Q: What does GGA-PBEsol give for ZrNbSrBaO6 (space group Pmmm)?
A: The unit cell volume is 137.9 Å³ and the number of formula units Z is 1.

Q: What does r2SCAN meta-GGA give for MgLa3Y2 (space group P4/mmm) (remark: doubtful: it relaxed to a cell whose proportions differ from the given one's by over 8%)?
A: The volume of the conventional unit cell (Z = 1) is 206.1 Å³.

Task: estimate the r2SCAN meta-GGA result for WZr15N16 (space group P-3m1).
Answer: volume of the conventional unit cell (32 atoms) 382.4 Å³

Q: What does r²SCAN+rVV10 give for Zr4Mg6As5Se5 (space group P-3m1)?
A: The volume of the conventional unit cell is 408.0 Å³ and the number of formula units Z is 1.

Task: estimate the r2SCAN meta-GGA result for InCu2Pd6 (space group C2/m).
Answer: cell volume (Z = 2) 265.0 Å³ and volume per atom 14.72 Å³

Task: estimate the OFR2 result for Zr2SbS (space group R3m).
Answer: cell volume V (hexagonal axes) 246.2 Å³ and number of atoms in the cell 12

Q: What does r2SCAN meta-GGA give for ScInCrF6 (space group C2)?
A: The volume of the unit cell is 318.6 Å³ and the number of formula units Z is 2.

Task: estimate the GGA-PBE result for GaInPSb (space group Pmm2).
Answer: unit cell volume 112.4 Å³ and number of atoms in the cell 4

Task: estimate the HSEsol result for Ga5In2Sb7 (space group R3m).
Answer: unit cell volume (hexagonal axes, 42 atoms) 1247 Å³

Task: estimate the r²SCAN+U result for NaCoInF6 (space group P-31c).
Answer: cell volume V (18 atoms) 244.1 Å³

Q: What does optB88-vdW give for GeSn3O8 (space group P2/m)?
A: The unit cell volume (12 atoms) is 144.1 Å³.

Q: What does GGA-PBEsol give for MgSn2Sb2 (space group Cmc21)?
A: The conventional cell volume (20 atoms) is 549.3 Å³.

Q: What does GGA-PBEsol give for InIr2Sc (space group P4/mmm)?
A: The unit cell volume is 65.32 Å³, the number of atoms in the cell is 4 and the volume per atom is 16.33 Å³.

Q: What does GGA-PBEsol give for InPbSi (space group P63/mmc)?
A: The cell volume (6 atoms) is 143.2 Å³.

Task: estimate the MACE-MPA-0 (machine-learned potential) result for rock-salt LaAs (space group Fm-3m).
Answer: cell volume (8 atoms) 238.7 Å³ and volume per atom 29.84 Å³

Q: What does r2SCAN meta-GGA give for Rh4NaAs2Te (space group P4/mmm)?
A: The unit cell volume (8 atoms) is 142.4 Å³ and the volume per atom is 17.80 Å³.